According to r2SCAN+rVV10, ScBr [R-3m] has a unit cell volume (hexagonal axes) of 309.0 Å³ and a number of formula units Z of 6.
According to r²SCAN, ordered YAs0.5Sb0.5 [P-3m1, trigonal] has a volume of the conventional unit cell (16 atoms) of 442.5 Å³ and a volume per atom of 27.66 Å³.
At the rMS-RPBEl level, Zn2Sn2P2BiSb [P1] shows a volume of the conventional unit cell of 222.1 Å³ and a number of atoms in the cell of 8.
According to PBEsol, Al2Ga3N4P [Cm, monoclinic] has a unit cell volume (20 atoms) of 247.7 Å³ and a volume per atom of 12.38 Å³.